First-principles data

tetragonal Pb$_2$CdSnTe$_4$ (space group P4mm, tetragonal)
functional: optB88-vdW
DOS within ~0.2 eV of E$_F$: 0.132 states/eV per atom

orthorhombic Ir$_2$NiCuAl$_6$ (space group Amm2, orthorhombic), at 2.5 GPa
functional: vdW-DF-C09
DOS within ~0.2 eV of E$_F$: 0.334 states/eV per atom

cubic HfCu$_4$Zn (space group F-43m, cubic), -1.5% uniaxial strain along [110], other dimensions held
functional: DFT-r2SCAN
DOS within ~0.2 eV of E$_F$: 0.168 states/eV per atom
strain energy E$_s$: 2.649 meV atom⁻¹
applied uniaxial stress (σ > 0 for tension): -4.091 GPa

trigonal Mn$_6$O (space group P-31m, trigonal), -2.25% uniaxial strain along [11-20]
functional: DFT-r2SCAN
DOS within ~0.2 eV of E$_F$: 1.048 states/eV per atom
strain energy E$_s$: 4.680 meV atom⁻¹
applied uniaxial stress (σ > 0 for tension): -6.552 GPa

cubic Ca$_6$In$_2$O (space group Fm-3m, cubic), +2% biaxial strain in the (110) plane, other dimensions held
functional: DFT-PBEsol
DOS within ~0.2 eV of E$_F$: 1.061 states/eV per atom
strain energy E$_s$: 5.276 meV atom⁻¹
average in-plane normal stress (+ tensile, − compressive): 1.671 GPa

PdPt4Ni3 (space group I4/mmm)
functional: DFT-PBEsol
DOS within ~0.2 eV of E$_F$: 1.496 states/eV per atom
spin polarization around the Fermi energy: -34.74 %
highest spin moment of any atom: 0.726 μ_B

orthorhombic Sn$_3$Si$_2$C$_3$ (space group Fmm2, orthorhombic)
functional: OFR2
DOS within ~0.2 eV of E$_F$: 0.552 states/eV per atom

tetragonal Ir$_2$Ni$_4$In$_2$BC (space group I4/mmm, tetragonal)
functional: DFT-PBEsol
DOS within ~0.2 eV of E$_F$: 0.552 states/eV per atom

trigonal Ru$_3$Rh$_2$Ag (space group P3m1, trigonal)
functional: DFT-HSE06
DOS within ~0.2 eV of E$_F$: 0.781 states/eV per atom

tetragonal Ag$_3$BiS$_4$ (space group I-42m, tetragonal)
functional: mBEEF
DOS within ~0.2 eV of E$_F$: 0.438 states/eV per atom

cubic ordered Ga$_{0.875}$Al$_{0.125}$ (space group Fm-3m, cubic)
functional: DFT-PBEsol
DOS within ~0.2 eV of E$_F$: 0.398 states/eV per atom

tetragonal PdZn$_3$ (space group I4/mmm, tetragonal)
functional: r2SCAN+SOC
DOS within ~0.2 eV of E$_F$: 0.210 states/eV per atom
average band velocity magnitude at E$_F$: 11.02 10⁵ m/s

ZrWSi (space group Fmmm)
functional: r2SCAN+SOC
DOS within ~0.2 eV of E$_F$: 0.585 states/eV per atom

hexagonal TaRhRu (space group P6$_3$/mmc, hexagonal)
functional: DFT-r2SCAN
DOS within ~0.2 eV of E$_F$: 0.467 states/eV per atom

L12 TaAl$_3$
functional: vdW-DF3-opt2
DOS within ~0.2 eV of E$_F$: 0.558 states/eV per atom
average band velocity magnitude at E$_F$: 5.641 10⁵ m/s

HfZrPt2Ga4 (space group Amm2), at 12 GPa
functional: DFT-r2SCAN
DOS within ~0.2 eV of E$_F$: 0.308 states/eV per atom

rhombohedral Sc$_4$Pd$_2$Al (space group R-3m, rhombohedral), (0001) surface, 7.3 Å film
functional: WC
DOS within ~0.2 eV of E$_F$: 0.831 states/eV per atom

tetragonal YCo$_2$P$_2$ (space group I4/mmm, tetragonal), -2.4% biaxial strain in the (100) plane, other dimensions held
functional: vdW-DF-cx
DOS within ~0.2 eV of E$_F$: 0.493 states/eV per atom
spin polarization around the Fermi energy: -9.03 %
highest spin moment of any atom: 0.586 μ_B

WC-type ZrTe
functional: rSCAN
DOS within ~0.2 eV of E$_F$: 0.146 states/eV per atom

Ta5Nb4Ru (space group P4/mmm)
functional: DFT-HSE06
DOS within ~0.2 eV of E$_F$: 0.893 states/eV per atom

rhombohedral GaAlNAs (space group R3m, rhombohedral)
functional: r2SCAN+SOC
DOS within ~0.2 eV of E$_F$: 0.096 states/eV per atom

Heusler VFe$_2$Si, at 7.5 GPa
functional: DFT (LDA)
DOS within ~0.2 eV of E$_F$: 1.125 states/eV per atom
average band velocity magnitude at E$_F$: 1.627 10⁵ m/s
spin polarization around the Fermi energy: 49.90 %
highest spin moment of any atom: 0.337 μ_B

rhombohedral TaWMoAs$_3$ (space group R3, rhombohedral), on the lattice of TaWMoP3
functional: DFT-r2SCAN
DOS within ~0.2 eV of E$_F$: 0.474 states/eV per atom
orientationally averaged unscreened plasma frequency: 4.814 eV
ħω_p,ab: 4.183 eV
intraband plasma energy for polarisation parallel to the c axis: 5.877 eV
mean ρ$_0$ × λ over crystal directions: 11.65 10⁻¹⁶ Ω m²
ρ$_{0λ}$ within the basal plane: 14.08 10⁻¹⁶ Ω m²

tetragonal NbCu (space group P4/mmm, tetragonal)
functional: DFT-PBEsol
DOS within ~0.2 eV of E$_F$: 0.809 states/eV per atom
average band velocity magnitude at E$_F$: 5.550 10⁵ m/s
G$_{VRH}$: 60.38 GPa
VRH-averaged elastic modulus E: 163.3 GPa
elastic tensor component C$_{11}$: 260.8 GPa
elastic tensor component C$_{12}$: 142.6 GPa